First-principles data

At the HISS level, Zr₂CN in Pmmn, No. 59 shows a D(E) averaged from about 0.2 eV below to about 0.2 eV above EF of 0.159 states/eV per atom.

At the HSE level, NiAl4Si in P4/mmm (on the lattice of PtAl4Si) shows a D(E) averaged from about 0.2 eV below to about 0.2 eV above EF of 0.221 states/eV per atom.

According to MS-PBEl, BaRuPF in P4/nmm, No. 129 (uniaxially strained by -1% along [100]) has a D(E) averaged from about 0.2 eV below to about 0.2 eV above EF of 0.235 states/eV per atom.

At the MS2 level, MgPd₂Sb in Fm3̄m, No. 225 shows a D(E) averaged from about 0.2 eV below to about 0.2 eV above EF of 0.305 states/eV per atom and an average electron speed at the Fermi level of 8.449 10⁵ m/s.